Simulation summary

When NbCo2Ni2Ag [Imm2] is calculated with LDA (remark: doubtful), the unit-cell volume is 141.9 Å³, the number of formula units Z is 2 and the volume per atom is 11.83 Å³.
When cubic AsTe [Fm-3m, No. 225] is calculated with PBEsol, the unit-cell volume (8 atoms) is 200.2 Å³.
When rhombohedral As2Te2Se [R-3m, No. 166] is calculated with r²SCAN+rVV10, the unit-cell volume (hexagonal axes, 15 atoms) is 400.1 Å³.
When triclinic CuGaSi2AsP3 [P1, No. 1] is calculated with r²SCANh, the unit-cell volume (Z = 1) is 151.4 Å³.